Computed values

| crystal | symmetry | functional | cell volume per atom [Å^3/atom] |
|---|---|---|---|
| LiY$_{5}$Se$_{8}$ | F$\bar{4}$3m | r2SCAN+rVV10 | 28.8 |